Within r2SCAN with HSE06 band edges, a Co substitutional on Ge in Ca2Ge3O8 (space group C2/m) (Wyckoff position 2a (0, 0, 0)) is found to have a zero-phonon line energy E_ZPL for capture of a hole by the defect with charge -1 of 2.57 eV, an E_rel (h⁺ capture at q = -1) of 0.73 eV, a mean phonon energy E_ph for capture of a hole by the -1 charge state of 71 meV, a Huang–Rhys factor S (lower bound, hole capture, q = -1) of 10.2, a classical NMP hole-capture barrier (initial charge state -1) of 1.17 eV and an emission maximum assuming radiative hole capture by a center of charge -1 of 1.85 eV.
Within r2SCAN+U, BiMn3(BO3)4 (space group C2) is found to have an effective electron mass in the a direction of 1.9 m₀ and a m_e*[010] of 2.2 m₀.
A F substitutional on O in Ba3Y2O6 (space group I4/mmm) (Wyckoff position 8g (0, 0.5, 0.08)) was studied in r2SCAN with HSE06 band edges (remark: further charges may be stable), where its number of unpaired spins in charge state +1 equals 0.00 and its number of unpaired spins in charge state 0 equals 1.
Within GGA-PBEsol, Ta3Nb2Ru3 (space group Cmmm) is found to have a volume per atom of 16 Å^3/atom.
Within r2SCAN+rVV10, LaAuSe (space group P4/nmm) is found to have a bulk modulus divided by modulus of rigidity of 3.93, a P-wave velocity V_P of 3.36 km s⁻¹, a transverse sound velocity of 1.47 km s⁻¹, a v_m of 1.66 km s⁻¹, a θ_D of 168 K and a minimum phonon thermal conductivity of 0.41 W/m·K.
Within r²SCAN, the Zn5SeS4(100) surface (space group I-4m2) (top layer Zn5SeS4, then Zn5SeS4, from the bulk band edges) is found to have a surface ionization energy of 6.2 eV.
Within r2SCAN shifted to the HSE06 gap, Ca2GeSiN4 (space group I-4) is found to have a RI (long-wavelength limit) of 2.16, an ε_∞ of 4.66, an index of refraction n for 589 nm light of 2.21, a birefringence Δn at long wavelengths of 0.054, a Δn(589 nm) of 0.052 and a V-number of 30.
non-crystalline B55C33N12 (at.%, mass density 3.109 g cm⁻³) was studied in r2SCAN+rVV10 (remark: a learned potential made the glass; the glass is under strong stress), where its Cahill–Pohl κ_min at 300 K equals 1.9 W/m·K, its Cahill-Pohl lower limit to the thermal conductivity at high T equals 5.3 W/m·K, its longitudinal elastic wave speed equals 14.7 km s⁻¹ and its transverse elastic wave velocity equals 8.76 km s⁻¹.